F-43m CdSe(110) on P42/mnm MgF2(110) / r2SCAN+rVV10 with HSE06 band edges / VBO (CdSe − MgF<sub>2</sub>) 5.22 eV / CBO (CdSe − MgF<sub>2</sub>) -3.02 eV
Fddd Sc2Te3(001) on Fm-3m K2Te(110) / r2SCAN+rVV10 with HSE06 band edges / VBO (Sc<sub>2</sub>Te<sub>3</sub> − K<sub>2</sub>Te) 0.91 eV / CBO (Sc<sub>2</sub>Te<sub>3</sub> − K<sub>2</sub>Te) -1.54 eV